We ran PBEsol on InBN2 [P-4m2] (+1% biaxial strain in the (001) plane) and found that its strain normal to the (001) plane is -0.729 %.
When rutile stannic oxide [#136] (-2% (001) biaxial strain) is calculated with PBEsol, the strain normal to the (001) plane is 1.546 %.
We ran r2SCAN on D022 VAl3 [I4/mmm] (+1% biaxial strain in the (001) plane) and found that its strain normal to the (001) plane is -0.369 %.
We ran PBEsol on tetragonal LaC2 [I4/mmm] (+2% biaxial strain in the (001) plane) and found that its strain normal to the (001) plane is -0.258 %.
We ran r2SCAN on cristobalite-type boron arsenate [#82] (+1.5% (001) biaxial strain) and found that its strain normal to the (001) plane is -1.231 %.
We ran PBEsol on GaAlN2 [#123] (+1.2% (001) biaxial strain) and found that its strain normal to the (001) plane is -0.994 %.
We ran PBEsol on Zr2Ag [I4/mmm] (+0.75% biaxial strain in the (001) plane) and found that its strain normal to the (001) plane is -1.111 %.